DFT results

Pd3SnSe5 [R3, #146]; MACE-MPA-0 (machine-learned potential); polycrystalline shear modulus in the Voigt-Reuss-Hill approximation 20.09 GPa; Young's modulus (Voigt–Reuss–Hill average) 53.96 GPa; C11 92.66 GPa; C12 43.83 GPa; C13 43.53 GPa; C33 72.62 GPa
Ag2NiCu2Al5 [Cm, #8]; MACE-MPA-0 (machine-learned potential); polycrystalline shear modulus in the Voigt-Reuss-Hill approximation 44.02 GPa; Young's modulus (Voigt–Reuss–Hill average) 115.5 GPa; isotropic Poisson ratio (VRH) 0.312; polycrystalline P-wave velocity 5.261 km s⁻¹; shear sound speed (polycrystalline) 2.750 km s⁻¹; Debye temperature (elastic) 368.9 K
Ba2Ag3Ga [Pmm2, #25]; MACE-MPA-0 (machine-learned potential); polycrystalline shear modulus in the Voigt-Reuss-Hill approximation 14.55 GPa; Young's modulus (Voigt–Reuss–Hill average) 37.17 GPa; isotropic Poisson ratio (VRH) 0.278; polycrystalline P-wave velocity 2.779 km s⁻¹; shear sound speed (polycrystalline) 1.542 km s⁻¹; Debye temperature (elastic) 164.2 K
Cs2TeBr3Cl3 [Cm]; MACE-MPA-0 (machine-learned potential); polycrystalline shear modulus in the Voigt-Reuss-Hill approximation 5.66 GPa; Young's modulus (Voigt–Reuss–Hill average) 13.93 GPa; isotropic Poisson ratio (VRH) 0.231; polycrystalline P-wave velocity 2.126 km s⁻¹; shear sound speed (polycrystalline) 1.258 km s⁻¹; Debye temperature (elastic) 123.2 K
LaCoH6 [R-3m, #166]; DFT (LDA); polycrystalline shear modulus in the Voigt-Reuss-Hill approximation 53.40 GPa; Young's modulus (Voigt–Reuss–Hill average) 131.6 GPa; C11 172.2 GPa; C12 44.61 GPa; C13 45.91 GPa
Y2In4O9 [Cm, #8]; SevenNet-l3i5 (machine-learned potential); polycrystalline shear modulus in the Voigt-Reuss-Hill approximation 32.53 GPa; Young's modulus (Voigt–Reuss–Hill average) 90.54 GPa; ω_max(Γ) of the simulation cell 597.6 1/cm; ΔE_mix vs. C2/m Y2O3 and C2/m In2O3 -3.800 meV per atom; isotropic Poisson ratio (VRH) 0.392; polycrystalline P-wave velocity 5.299 km s⁻¹
TlInBi2S4 [R-3m, #166], superlattice with 1/1 periodicity; AM05; polycrystalline shear modulus in the Voigt-Reuss-Hill approximation 24.45 GPa; Young's modulus (Voigt–Reuss–Hill average) 62.34 GPa; C11 85.36 GPa; C12 25.75 GPa; C13 34.49 GPa; C33 58.85 GPa
NaYW2O8 [I-4, #82]; DFT-PBEsol; polycrystalline shear modulus in the Voigt-Reuss-Hill approximation 28.81 GPa; Young's modulus (Voigt–Reuss–Hill average) 77.39 GPa; C11 148.7 GPa; C12 68.48 GPa; C13 45.96 GPa
ordered MgMn2Se2Te0.5S0.5 [Cm, #8]; PET-OMat-S (machine-learned potential); polycrystalline shear modulus in the Voigt-Reuss-Hill approximation 13.99 GPa; Young's modulus (Voigt–Reuss–Hill average) 38.17 GPa; isotropic Poisson ratio (VRH) 0.364; polycrystalline P-wave velocity 4.111 km s⁻¹; shear sound speed (polycrystalline) 1.900 km s⁻¹; Debye temperature (elastic) 213.6 K
Bi4Sb2Se9 [C2/m, #12]; PET-MAD-S 1.6+D3(BJ) (machine-learned potential); polycrystalline shear modulus in the Voigt-Reuss-Hill approximation 14.59 GPa; Young's modulus (Voigt–Reuss–Hill average) 38.03 GPa; ω_max(Γ) of the simulation cell 193.7 1/cm; ΔE_mix vs. P-3m1 Bi2Se3 and P-3m1 Sb2Se3 -2.883 meV per atom; isotropic Poisson ratio (VRH) 0.303
Nb2MoAl [Pm-3m, #221]; PET-MAD-S 1.6 (machine-learned potential); polycrystalline shear modulus in the Voigt-Reuss-Hill approximation 57.70 GPa; Young's modulus (Voigt–Reuss–Hill average) 154.3 GPa; ω_max(Γ) of the simulation cell 312.6 1/cm; energy relative to the Fm-3m ordering -2.456 meV per atom; isotropic Poisson ratio (VRH) 0.337; polycrystalline P-wave velocity 5.542 km s⁻¹
TiRu5Si4 [P4/mmm, #123]; MACE-MPA-0 (machine-learned potential); polycrystalline shear modulus in the Voigt-Reuss-Hill approximation 116.9 GPa; Young's modulus (Voigt–Reuss–Hill average) 308.4 GPa; C11 510.9 GPa; C12 174.3 GPa; C13 175.9 GPa; C33 482.1 GPa
InAl4P3As2 [I-4m2]; GFN1-xTB (tight binding); polycrystalline shear modulus in the Voigt-Reuss-Hill approximation 18.97 GPa; Young's modulus (Voigt–Reuss–Hill average) 51.96 GPa; C11 111.6 GPa; C12 33.33 GPa; C13 54.08 GPa; C33 92.68 GPa
Co3CuNi4 [Cm, #8]; EAM (force field); polycrystalline shear modulus in the Voigt-Reuss-Hill approximation 74.77 GPa; Young's modulus (Voigt–Reuss–Hill average) 196.2 GPa; isotropic Poisson ratio (VRH) 0.312; polycrystalline P-wave velocity 5.547 km s⁻¹; shear sound speed (polycrystalline) 2.901 km s⁻¹; Debye temperature (elastic) 433.1 K
BAlN2 [R3m, #160]; PET-OMAD-S (machine-learned potential); polycrystalline shear modulus in the Voigt-Reuss-Hill approximation 150.4 GPa; Young's modulus (Voigt–Reuss–Hill average) 376.7 GPa; C11 459.8 GPa; C12 165.5 GPa; C13 91.34 GPa; C33 677.2 GPa
TaReS3Te [P3m1, #156]; r²SCAN+D3(BJ) (remark: doubtful); polycrystalline shear modulus in the Voigt-Reuss-Hill approximation 21.40 GPa; Young's modulus (Voigt–Reuss–Hill average) 56.15 GPa; C11 140.2 GPa; C12 92.19 GPa; C13 7.28 GPa; C33 52.09 GPa
Ti6CoS2 [P-62m]; SevenNet-l3i5 (machine-learned potential); polycrystalline shear modulus in the Voigt-Reuss-Hill approximation 40.30 GPa; Young's modulus (Voigt–Reuss–Hill average) 110.3 GPa; C11 193.7 GPa; C12 136.4 GPa; C13 110.9 GPa; C33 165.7 GPa
Nb3Ru [Pm-3n]; DFT-r2SCAN; polycrystalline shear modulus in the Voigt-Reuss-Hill approximation 76.60 GPa; Young's modulus (Voigt–Reuss–Hill average) 205.9 GPa; C11 384.3 GPa; C12 138.0 GPa; C44 55.20 GPa; ω_max(Γ) of the simulation cell 302.5 1/cm
ordered Nb2MoSi1.5Ge0.5 [Immm, #71]; PET-OMat-S (machine-learned potential); polycrystalline shear modulus in the Voigt-Reuss-Hill approximation 104.4 GPa; Young's modulus (Voigt–Reuss–Hill average) 265.5 GPa; ω_max(Γ) of the simulation cell 458.5 1/cm; energy relative to the Amm2 ordering -1.118 meV per atom; isotropic Poisson ratio (VRH) 0.272; polycrystalline P-wave velocity 6.632 km s⁻¹
LiAg2Ge [Fm-3m, #225]; PET-OMAD-S (machine-learned potential); polycrystalline shear modulus in the Voigt-Reuss-Hill approximation 23.37 GPa; Young's modulus (Voigt–Reuss–Hill average) 63.68 GPa; C11 84.94 GPa; C12 73.49 GPa; C44 53.52 GPa; isotropic Poisson ratio (VRH) 0.363
LaRh2Pd4 [I4/mmm, #139]; MACE-MPA-0 (machine-learned potential); polycrystalline shear modulus in the Voigt-Reuss-Hill approximation 39.69 GPa; Young's modulus (Voigt–Reuss–Hill average) 107.2 GPa; C11 150.0 GPa; C12 114.9 GPa; C13 81.06 GPa; C33 228.9 GPa
Mg3ZrTi2Pd6 [Immm, #71]; EAM (force field); polycrystalline shear modulus in the Voigt-Reuss-Hill approximation 32.44 GPa; Young's modulus (Voigt–Reuss–Hill average) 90.55 GPa; ω_max(Γ) of the simulation cell 325.6 1/cm; ΔE_mix vs. Fm-3m MgZrPd2 and Fm-3m MgTiPd2 -9.767 meV per atom; isotropic Poisson ratio (VRH) 0.396; polycrystalline P-wave velocity 5.149 km s⁻¹
TaMnCoAl [F-43m, #216]; PET-OMat-S+D3(BJ) (machine-learned potential); polycrystalline shear modulus in the Voigt-Reuss-Hill approximation 136.0 GPa; Young's modulus (Voigt–Reuss–Hill average) 338.8 GPa; C11 405.9 GPa; C12 129.8 GPa; C44 134.7 GPa; isotropic Poisson ratio (VRH) 0.245
TaAg5 [P-62m, #189]; EAM (force field); polycrystalline shear modulus in the Voigt-Reuss-Hill approximation 20.88 GPa; Young's modulus (Voigt–Reuss–Hill average) 58.53 GPa; C11 131.1 GPa; C12 106.1 GPa; C13 58.39 GPa; C33 186.4 GPa
BAl3P2As2 [Pmm2, #25]; PET-OMat-S (machine-learned potential); polycrystalline shear modulus in the Voigt-Reuss-Hill approximation 50.02 GPa; Young's modulus (Voigt–Reuss–Hill average) 125.5 GPa; isotropic Poisson ratio (VRH) 0.255; Vickers hardness (empirical model) 7.553 GPa; polycrystalline P-wave velocity 6.884 km s⁻¹; shear sound speed (polycrystalline) 3.950 km s⁻¹
SnSiGe5C [Pm, #6]; PET-MAD-S 1.6 (machine-learned potential); polycrystalline shear modulus in the Voigt-Reuss-Hill approximation 45.69 GPa; Young's modulus (Voigt–Reuss–Hill average) 113.6 GPa; ω_max(Γ) of the simulation cell 613.1 1/cm; ΔE_mix vs. Pm SnSi6C and Pm SnGe6C 9.666 meV per atom; isotropic Poisson ratio (VRH) 0.243; Vickers hardness (empirical model) 6.899 GPa
ordered LuIn0.5Ga0.5CO [P3m1, #156]; SevenNet-0+D3(BJ) (machine-learned potential); polycrystalline shear modulus in the Voigt-Reuss-Hill approximation 47.20 GPa; Young's modulus (Voigt–Reuss–Hill average) 128.3 GPa; C11 258.7 GPa; C12 114.6 GPa; C13 106.5 GPa; C33 204.8 GPa
ZrTaPt8 [Cmmm]; EAM (force field); polycrystalline shear modulus in the Voigt-Reuss-Hill approximation 25.49 GPa; Young's modulus (Voigt–Reuss–Hill average) 73.14 GPa; isotropic Poisson ratio (VRH) 0.435; polycrystalline P-wave velocity 3.430 km s⁻¹; shear sound speed (polycrystalline) 1.165 km s⁻¹; Debye temperature (elastic) 155.9 K
RbSeO4F [P-1, #2]; SevenNet-l3i5 (machine-learned potential); polycrystalline shear modulus in the Voigt-Reuss-Hill approximation 4.75 GPa; Young's modulus (Voigt–Reuss–Hill average) 12.26 GPa; isotropic Poisson ratio (VRH) 0.291; polycrystalline P-wave velocity 2.255 km s⁻¹; shear sound speed (polycrystalline) 1.225 km s⁻¹; Debye temperature (elastic) 153.7 K
CdHg2Zn2Se5 [R3m]; PET-MAD-S 1.6 (machine-learned potential); polycrystalline shear modulus in the Voigt-Reuss-Hill approximation 18.15 GPa; Young's modulus (Voigt–Reuss–Hill average) 48.69 GPa; C11 76.34 GPa; C12 37.21 GPa; C13 34.67 GPa; C33 96.63 GPa
Zr3Co2Cu [P4/mmm, #123]; EAM (force field); polycrystalline shear modulus in the Voigt-Reuss-Hill approximation 43.31 GPa; Young's modulus (Voigt–Reuss–Hill average) 116.6 GPa; C11 151.9 GPa; C12 113.1 GPa; C13 113.1 GPa; C33 151.1 GPa
SrLaAgIn [F-43m, #216]; MACE-MPA-0 (machine-learned potential); polycrystalline shear modulus in the Voigt-Reuss-Hill approximation 19.19 GPa; Young's modulus (Voigt–Reuss–Hill average) 49.30 GPa; C11 54.49 GPa; C12 29.97 GPa; C44 25.91 GPa; isotropic Poisson ratio (VRH) 0.285